Calculated properties

- FePt4Pd4 [I4/mmm]: DFT (PBEsol) M_tot 5.19 μB per formula unit
- rock-salt ThN [Fm-3m]: DFT (r2SCAN) M_tot 0.00 μB per formula unit
- Sr2FeScO5 [Pmc2_1, No. 26]: r2SCAN+U M_tot 0.00 μB per formula unit
- Ni3Fe2(SeO3)6·2H2O [P-1, No. 2]: r2SCAN+U M_tot 0.00 μB per formula unit
- MoVTe2Se2 [P3m1, No. 156]: DFT (PBEsol) (remark: another spin order may be lower) M_tot 0.75 μB per formula unit
- Ca2Ni4RuGe3 [P-4m2, No. 115]: DFT (r2SCAN) M_tot 0.00 μB per formula unit
- Cr5Te5S3 [Cm, No. 8]: hybrid DFT (HSE06) (remark: another spin order may be lower) M_tot 14.37 μB per formula unit
- Mg2SnP2Te [P1, No. 1]: r2SCANh M_tot 0.00 μB per formula unit
- Pb2V2O7 [C2/m]: DFT (r2SCAN) M_tot 0.00 μB per formula unit
- Ba2SiS4 [Pnma, No. 62]: r2SCAN+rVV10 M_tot 0.00 μB per formula unit
- BaFe8Sc15S32 [R-3m]: DFT (r2SCAN) (remark: the magnetic order is undecided) M_tot 0.00 μB per formula unit
- CaAg4SnTe4 [P2/m, No. 10]: HSEsol M_tot 0.00 μB per formula unit